Calculated properties

We ran r²SCAN on CdGa2 [I4/mmm] and found that its volume of the unit cell (Z = 2) is 116.0 Å³.